DFT results

| crystal | symmetry | functional | result |
|---|---|---|---|
| Y3BiAs | Pnma | r2SCAN+rVV10 | cell volume V (20 atoms) 550.6 Å³; volume per atom 27.53 Å³ |
| Pu2TcIn | P4/mmm | r²SCAN | cell volume V (4 atoms) 91.08 Å³ |
| GaAl3S6 | Cm | PET-MAD-S 1.6 (machine-learned potential) | cell volume V 378.1 Å³; number of formula units Z 2 |
| Sc2TcCo | Fm-3m | r²SCAN | cell volume V (Z = 4) 261.9 Å³; volume per atom 16.37 Å³ |